Calculated properties

LaRuIrP2 in I-4m2 by r²SCAN => electric field gradient (EFG) V_zz at lanthanum nuclei -3.00 ×10²¹ V/m², asymmetry parameter η of the La EFG tensor 0.00, magnitude of C_Q(La) 14.9 MHz, highest nuclear quadrupole resonance frequency of lanthanum 3.20 MHz, asymmetry parameter η of the Ru EFG tensor 0.00
ordered SnSe₁.₅S₀.₅ in P1̄, no. 2 by r2SCAN+rVV10 => electric field gradient (EFG) V_zz at sulfur nuclei -6.00 ×10²¹ V/m², asymmetry parameter η of the S EFG tensor 0.02, magnitude of C_Q(S) 10.1 MHz, highest nuclear quadrupole resonance frequency of sulfur 5.03 MHz
CoFe₂NPt in P4/mmm, no. 123 by r²SCAN => electric field gradient (EFG) V_zz at nitrogen nuclei -0.66 ×10²¹ V/m², asymmetry parameter η of the N EFG tensor 0.00, magnitude of C_Q(N) 0.326 MHz, highest nuclear quadrupole resonance frequency of nitrogen 0.244 MHz
AtHOSr in Pnma, no. 62 by r²SCAN => electric field gradient (EFG) V_zz at astatine nuclei 6.66 ×10²¹ V/m², asymmetry parameter η of the At EFG tensor 0.32
SnTi₂ in I4/mmm, no. 139 by r²SCAN => electric field gradient (EFG) V_zz at titanium nuclei -0.55 ×10²¹ V/m², asymmetry parameter η of the Ti EFG tensor 0.93, magnitude of C_Q(Ti) 3.29 MHz, highest nuclear quadrupole resonance frequency of titanium 0.639 MHz, electric field gradient (EFG) V_zz at tin nuclei -6.93 ×10²¹ V/m², asymmetry parameter η of the Sn EFG tensor 0.40
IrMnP₂Sr in I4̄m2, no. 119 by r²SCAN => electric field gradient (EFG) V_zz at strontium nuclei -2.59 ×10²¹ V/m², asymmetry parameter η of the Sr EFG tensor 0.00, magnitude of C_Q(Sr) 19.1 MHz, highest nuclear quadrupole resonance frequency of strontium 3.18 MHz, asymmetry parameter η of the Mn EFG tensor 0.03
Sc2ZrGaC in P4/mmm by r²SCAN => electric field gradient (EFG) V_zz at carbon nuclei -0.44 ×10²¹ V/m², asymmetry parameter η of the C EFG tensor 0.00
CoSc₂Zn in Cmcm, no. 63 by r²SCAN => electric field gradient (EFG) V_zz at scandium nuclei -0.66 ×10²¹ V/m², asymmetry parameter η of the Sc EFG tensor 0.91, magnitude of C_Q(Sc) 3.54 MHz, highest nuclear quadrupole resonance frequency of scandium 0.691 MHz, electric field gradient (EFG) V_zz at cobalt nuclei 1.17 ×10²¹ V/m², asymmetry parameter η of the Co EFG tensor 0.80
RuZn₄Zr in F4̄3m, no. 216 by r²SCAN => electric field gradient (EFG) V_zz at zirconium nuclei 0.00 ×10²¹ V/m², electric field gradient (EFG) V_zz at ruthenium nuclei 0.00 ×10²¹ V/m², electric field gradient (EFG) V_zz at zinc nuclei -1.17 ×10²¹ V/m², asymmetry parameter η of the Zn EFG tensor 0.00, magnitude of C_Q(Zn) 3.44 MHz, highest nuclear quadrupole resonance frequency of zinc 1.03 MHz
cobalt thiogallate (CoGa₂S₄) in I4̄2m, no. 121 by r²SCAN => electric field gradient (EFG) V_zz at cobalt nuclei -3.17 ×10²¹ V/m², asymmetry parameter η of the Co EFG tensor 0.00, magnitude of C_Q(Co) 32.2 MHz, highest nuclear quadrupole resonance frequency of cobalt 6.91 MHz, electric field gradient (EFG) V_zz at gallium nuclei 0.38 ×10²¹ V/m², asymmetry parameter η of the Ga EFG tensor 0.05
Ir₅RhTi₂ in Pbam, no. 55 by r²SCAN => electric field gradient (EFG) V_zz at titanium nuclei -0.20 ×10²¹ V/m², asymmetry parameter η of the Ti EFG tensor 0.70, magnitude of C_Q(Ti) 1.16 MHz, highest nuclear quadrupole resonance frequency of titanium 0.237 MHz, electric field gradient (EFG) V_zz at rhodium nuclei -2.28 ×10²¹ V/m², asymmetry parameter η of the Rh EFG tensor 0.35
LiZnF4 in P21/c by r²SCAN => electric field gradient (EFG) V_zz at lithium nuclei 0.028 ×10²¹ V/m², asymmetry parameter η of the Li EFG tensor 0.83, magnitude of C_Q(Li) 0.027 MHz, highest nuclear quadrupole resonance frequency of lithium 0.015 MHz, electric field gradient (EFG) V_zz at zinc nuclei -4.91 ×10²¹ V/m², asymmetry parameter η of the Zn EFG tensor 0.24
tin diselenide (SnSe₂) in Fd3̄m, no. 227 by r2SCAN+rVV10 => electric field gradient (EFG) V_zz at tin nuclei -0.157 ×10²¹ V/m², asymmetry parameter η of the Sn EFG tensor 0.00, electric field gradient (EFG) V_zz at selenium nuclei -9.51 ×10²¹ V/m², asymmetry parameter η of the Se EFG tensor 0.00
B₃NiW₃ in Cmcm, no. 63 by r²SCAN => electric field gradient (EFG) V_zz at nickel nuclei -2.50 ×10²¹ V/m², asymmetry parameter η of the Ni EFG tensor 0.94, magnitude of C_Q(Ni) 9.78 MHz, highest nuclear quadrupole resonance frequency of nickel 5.56 MHz
MnO₉Ra₃Sn₂ in P3̄m1, no. 164 by r2SCAN+U => electric field gradient (EFG) V_zz at manganese nuclei 0.26 ×10²¹ V/m², asymmetry parameter η of the Mn EFG tensor 0.04, magnitude of C_Q(Mn) 2.09 MHz, highest nuclear quadrupole resonance frequency of manganese 0.627 MHz, electric field gradient (EFG) V_zz at tin nuclei -0.26 ×10²¹ V/m², asymmetry parameter η of the Sn EFG tensor 0.05
Au₆Ca₂GeSi in Pmmn, no. 59 by r²SCAN => electric field gradient (EFG) V_zz at calcium nuclei -1.21 ×10²¹ V/m², asymmetry parameter η of the Ca EFG tensor 0.24, magnitude of C_Q(Ca) 1.20 MHz, highest nuclear quadrupole resonance frequency of calcium 0.255 MHz, electric field gradient (EFG) V_zz at germanium nuclei 4.11 ×10²¹ V/m²
TlPuBr5 in C2/c by r2SCAN+U => electric field gradient (EFG) V_zz at thallium nuclei -3.96 ×10²¹ V/m², asymmetry parameter η of the Tl EFG tensor 0.13
SrIr2Al2 in I4/mmm by r²SCAN => electric field gradient (EFG) V_zz at strontium nuclei 6.74 ×10²¹ V/m², asymmetry parameter η of the Sr EFG tensor 0.00, magnitude of C_Q(Sr) 49.7 MHz, highest nuclear quadrupole resonance frequency of strontium 8.28 MHz, asymmetry parameter η of the Al EFG tensor 0.00
HfPt₃Si₄Y₂ in P4̄m2, no. 115 by r²SCAN => electric field gradient (EFG) V_zz at yttrium nuclei 2.92 ×10²¹ V/m², asymmetry parameter η of the Y EFG tensor 0.84, asymmetry parameter η of the Hf EFG tensor 0.00
GaPdSc₄Zn₂ in R3̄m, no. 166 by r²SCAN => electric field gradient (EFG) V_zz at palladium nuclei 0.89 ×10²¹ V/m², asymmetry parameter η of the Pd EFG tensor 0.00, magnitude of C_Q(Pd) 14.2 MHz, highest nuclear quadrupole resonance frequency of palladium 4.26 MHz, electric field gradient (EFG) V_zz at zinc nuclei 0.63 ×10²¹ V/m², asymmetry parameter η of the Zn EFG tensor 0.00
BaScPd2 in P4/mmm by r²SCAN => electric field gradient (EFG) V_zz at barium nuclei -17.6 ×10²¹ V/m², asymmetry parameter η of the Ba EFG tensor 0.00, magnitude of C_Q(Ba) 101 MHz, highest nuclear quadrupole resonance frequency of barium 50.3 MHz, electric field gradient (EFG) V_zz at scandium nuclei 2.58 ×10²¹ V/m², asymmetry parameter η of the Sc EFG tensor 0.00
InSnSe3 in P-1 by r2SCAN+rVV10 => electric field gradient (EFG) V_zz at indium nuclei 6.49 ×10²¹ V/m², asymmetry parameter η of the In EFG tensor 0.30, magnitude of C_Q(In) 121 MHz, highest nuclear quadrupole resonance frequency of indium 20.1 MHz, electric field gradient (EFG) V_zz at tin nuclei 5.74 ×10²¹ V/m², asymmetry parameter η of the Sn EFG tensor 0.69
Cd₂Cs₂S₄Sr in C2/m, no. 12 by r2SCAN+rVV10 => electric field gradient (EFG) V_zz at cesium nuclei -3.23 ×10²¹ V/m², asymmetry parameter η of the Cs EFG tensor 0.36, magnitude of C_Q(Cs) 0.268 MHz, highest nuclear quadrupole resonance frequency of cesium 0.057 MHz, electric field gradient (EFG) V_zz at strontium nuclei 7.60 ×10²¹ V/m², asymmetry parameter η of the Sr EFG tensor 0.21
CuAl2-type dimolybdenum boride by r²SCAN => electric field gradient (EFG) V_zz at molybdenum nuclei 2.62 ×10²¹ V/m², asymmetry parameter η of the Mo EFG tensor 0.77, magnitude of C_Q(Mo) 1.40 MHz, highest nuclear quadrupole resonance frequency of molybdenum 0.383 MHz, electric field gradient (EFG) V_zz at boron nuclei 1.20 ×10²¹ V/m², asymmetry parameter η of the B EFG tensor 0.00